{"formula": "AgTlI2", "sg": "I4/mcm", "xc": "PBEsol", "volume of the conventional unit cell (Z = 4) [Å³]": 509.8}
{"formula": "LaScO3", "sg": "Pmm2", "xc": "MACE-MPA-0 (machine-learned potential)", "volume of the conventional unit cell [Å³]": 76.08, "number of atoms in the cell": 5}
{"formula": "Sc3MgO", "sg": "Pm-3m", "xc": "HSE06", "volume of the conventional unit cell (5 atoms) [Å³]": 89.65}
{"formula": "YPdSi3", "sg": "I4mm", "xc": "r2SCAN", "volume of the conventional unit cell (10 atoms) [Å³]": 172.3, "volume per atom [Å³]": 17.23}
{"formula": "ZrPdGa2", "sg": "Pnma", "xc": "r2SCAN", "volume of the conventional unit cell [Å³]": 266.7, "number of formula units Z": 4}
{"formula": "BaPBr", "sg": "Cmcm", "xc": "PBE", "volume of the conventional unit cell [Å³]": 757.0, "number of atoms in the cell": 24}
{"formula": "ZnGeP2", "sg": "P-4m2", "xc": "r2SCAN+rVV10", "volume of the conventional unit cell [Å³]": 78.72, "number of formula units Z": 1, "volume per atom [Å³]": 19.68}
{"formula": "GaAl5SbAs5", "sg": "Pm", "xc": "SevenNet-l3i5 (machine-learned potential)", "volume of the conventional unit cell [Å³]": 297.8, "number of formula units Z": 1}
{"formula": "PdSi2", "sg": "I4/mmm", "xc": "r2SCAN", "volume of the conventional unit cell (6 atoms) [Å³]": 90.06}
{"formula": "TiRu2", "sg": "P2_1/m", "xc": "r2SCAN", "volume of the conventional unit cell (72 atoms) [Å³]": 1019}
{"formula": "hexagonal Y2O3", "sg": "P-3m1", "xc": "LDA", "volume of the conventional unit cell [Å³]": 64.46, "number of formula units Z": 1, "volume per atom [Å³]": 12.89}
{"formula": "MgSc2O", "sg": "R-3m", "xc": "PBEsol", "volume of the conventional unit cell (hexagonal axes) [Å³]": 202.2, "number of formula units Z": 3}
{"formula": "LiH2PO4·H2O", "sg": "C2", "xc": "r2SCAN+D4", "volume of the conventional unit cell [Å³]": 218.5, "number of formula units Z": 2}
{"formula": "Na2MnSi2O6", "sg": "Pnnm", "xc": "r2SCAN+U", "volume of the conventional unit cell [Å³]": 782.1, "number of atoms in the cell": 66, "volume per atom [Å³]": 11.85}
{"formula": "La2Sb", "sg": "P4/nmm", "xc": "PBEsol", "volume of the conventional unit cell [Å³]": 190.2, "number of atoms in the cell": 6}
{"formula": "GdYSb2", "sg": "R-3m", "xc": "PET-OMat-S (machine-learned potential)", "volume of the conventional unit cell (hexagonal axes) [Å³]": 364.7, "number of atoms in the cell": 12}